Calculated properties

V6PtAl in Pm-3
functional: DFT (r2SCAN)
electronic density of states near the Fermi level (within about 0.2 eV): 1.143 states/eV per atom

SrAcCuO4 in Cmcm, No. 63
functional: hybrid DFT (HSE06)
magnitude of the largest Cu magnetic moment within atomic spheres: 0.97 Bohr magnetons
magnitude of the largest O magnetic moment within atomic spheres: 0.21 Bohr magnetons